La2Ni3Zn2 [#12]
functional: DFT-r2SCAN
free-carrier plasma frequency: 3.53 eV
RMS Fermi velocity: 4.44 ×10⁵ m/s
resistivity–mean free path product (ρλ): 18.9 ×10⁻¹⁶ Ω m²
plasma frequency along the direction where it is lowest: 2.44 eV
highest plasma frequency ωp in any direction: 4.76 eV
best-axis ρλ: 11.4 ×10⁻¹⁶ Ω m²

Ca6Rh2Pt [#71]
functional: DFT-r2SCAN
free-carrier plasma frequency: 2.39 eV
RMS Fermi velocity: 3.17 ×10⁵ m/s
resistivity–mean free path product (ρλ): 29.5 ×10⁻¹⁶ Ω m²
plasma frequency along the direction where it is lowest: 2.37 eV
highest plasma frequency ωp in any direction: 2.41 eV
best-axis ρλ: 29.0 ×10⁻¹⁶ Ω m²

Sc6CoRh5 [#65]
functional: DFT-r2SCAN
free-carrier plasma frequency: 3.47 eV
RMS Fermi velocity: 5.38 ×10⁵ m/s
resistivity–mean free path product (ρλ): 23.8 ×10⁻¹⁶ Ω m²
plasma frequency along the direction where it is lowest: 3.41 eV
highest plasma frequency ωp in any direction: 3.57 eV
best-axis ρλ: 23.0 ×10⁻¹⁶ Ω m²

ZrTiBi [Cmcm]
functional: DFT-r2SCAN
free-carrier plasma frequency: 2.38 eV
RMS Fermi velocity: 3.12 ×10⁵ m/s
resistivity–mean free path product (ρλ): 30.1 ×10⁻¹⁶ Ω m²
plasma frequency along the direction where it is lowest: 1.93 eV
highest plasma frequency ωp in any direction: 2.90 eV
best-axis ρλ: 22.2 ×10⁻¹⁶ Ω m²